Computed values

| formula | space group | functional | remark | result |
|---|---|---|---|---|
| Sc5Ge2Te2 | Cmce, No. 64 | DFT (r2SCAN) | - | elastic tensor component C44 38.5 GPa; elastic tensor component C55 46.1 GPa; elastic tensor component C66 35.7 GPa |
| C2H2BNF4 | P2_1, No. 4 | r2SCAN+rVV10 | elastically unstable | elastic tensor component C46 -0.7 GPa |
| ZrNi4Cu | F-43m, No. 216 | DFT (r2SCAN) | - | elastic tensor component C11 298 GPa; elastic tensor component C12 144 GPa; elastic tensor component C44 100 GPa |
| ReGaSi | P4/nmm | DFT (r2SCAN) | - | elastic tensor component C11 416 GPa; elastic tensor component C12 130 GPa; elastic tensor component C13 117 GPa; elastic tensor component C33 428 GPa; elastic tensor component C44 191 GPa; elastic tensor component C66 180 GPa |